{"compound": "ScTeBr", "space_group": "No. 12", "method": "r2SCAN+D3(BJ)", "lowest zone-center optical phonon frequency (negative if imaginary) [1/cm]": 30.76}
{"compound": "LaNi2SbC", "space_group": "No. 63", "method": "PBEsol", "lowest zone-center optical phonon frequency (negative if imaginary) [1/cm]": 67.24}
{"compound": "Mg2TiNbO6", "space_group": "No. 146", "method": "MACE-MPA-0 (machine-learned potential)", "lowest zone-center optical phonon frequency (negative if imaginary) [1/cm]": 169.3}
{"compound": "PdSnSe4", "space_group": "No. 12", "method": "HSE06+D3(BJ)", "lowest zone-center optical phonon frequency (negative if imaginary) [1/cm]": 80.69}